Simulation summary

SrPt2Au10 [Fmmm] was studied in DFT (r2SCAN), where its absorption of a small sphere in water (400 to 700 nm) equals 20 μm²/μm³ and its absorption of a small sphere in water (700 to 1350 nm) equals 5.1 μm²/μm³.

Within DFT (r2SCAN), Mg7Zn5 [C2/m, monoclinic] is found to have a states at the Fermi level per eV per atom of its element (Zn 3d) of 0.005.

LiBa2CuH6 [Fm-3m, cubic] was studied in r2SCAN shifted to the HSE06 gap, where its direct absorption at 589 nm equals 2.5 per μm and its efficiency of an ideal solar cell 0.5 μm thick by direct absorption equals 22.0 %.

Mg4PdSn2 [Cmmm] was studied in DFT (r2SCAN), where its mean Bader charge (Mg) equals 1.49 e, its mean Bader charge (Pd) equals -2.53 e and its mean Bader charge (Sn) equals -1.71 e.

Ni2InAlO5 [P-6m2, hexagonal] was studied in r2SCAN+U, where its volume equals 10.5 Å³ per atom.

TiNb3 [P4/mmm, tetragonal] was studied in DFT (r2SCAN), where its resistivity times mean free path along worst axis equals 7.70 ×10⁻¹⁶ Ω m².

Within DFT (r2SCAN), ZrZn8 [I4/mmm, tetragonal] is found to have a mean Bader charge (Zr) of 1.29 e and a mean Bader charge (Zn) of -0.16 e.

FeSbO2Cl [P1, triclinic] was studied in r2SCAN+U+rVV10 shifted to the HSE06 gap, where its refractive index at 589 nm (at 26° from b) equals 2.15, its refractive index at 589 nm (nearly perpendicular to the bc plane) equals 2.22 and its refractive index at 589 nm (at 13° from c) equals 2.26.

Within r2SCAN+rVV10, USe2O7 [P-1, triclinic] is found to have an energy of formation of -1.79 eV per atom.

V2Mo2O11 [C2/m, monoclinic] was studied in a test of r2SCAN+U's magnetic order (no splitting calculated) (remark: not an altermagnet), where its mean altermagnetic splitting in HSE06 equals 0.000 eV.

Within DFT (r2SCAN), V5WMn6 [Cmmm] is found to have a states at the Fermi level per eV per atom of its element (V 3d) of 0.68, a states at the Fermi level per eV per atom of its element (W 5d) of 0.79 and a states at the Fermi level per eV per atom of its element (Mn 3d) of 0.43.

Within DFT (r2SCAN), SrAg6Si2 [P4/mmm] is found to have a volume of 19.0 Å³ per atom.

Within DFT (r2SCAN), Sr2YHfO6 [P2_1/c, monoclinic] is found to have a mean Bader charge (Sr) of 1.61 e, a mean Bader charge (Y) of 2.20 e, a mean Bader charge (Hf) of 2.68 e and a mean Bader charge (O) of -1.35 e.

Within r2SCAN with spin–orbit coupling, electrons in CaY2S4 [Pnma] is found to have a highest power factor over relaxation time (300 K) of 3.8 ×10¹⁰ W/(m K² s), a highest power factor over relaxation time (600 K) of 10 ×10¹⁰ W/(m K² s) and a highest power factor over relaxation time (900 K) of 17 ×10¹⁰ W/(m K² s).

Within r2SCAN with HSE06 band edges, interstitial H in KCaF3 [Pnma] is found to have a transition level above valence band (+1/-1) of 6.17 eV and a transition level below conduction band (+1/-1) of 2.80 eV.

BiGe2Te4 [Cmcm, orthorhombic] was studied in r2SCAN+rVV10, where its width of hyperbolic range equals 0.00 eV and its mean interband ε2 from 800 to 2500 nm equals 40.